Calculated properties

rhombohedral CuPO₃ [R3̄], hole carriers / HSE06 + spin-orbit coupling (remark: The holes are so heavy that they may hop rather than move in bands, which the calculation assumes) / Seebeck coefficient at 900 K (doping 1e+18 per cm³): 872 μV/K / Seebeck coefficient at 900 K (doping 1e+19 per cm³): 673 μV/K / Seebeck coefficient at 900 K (doping 1e+20 per cm³): 475 μV/K / Seebeck coefficient at 900 K (doping 1e+21 per cm³): 274 μV/K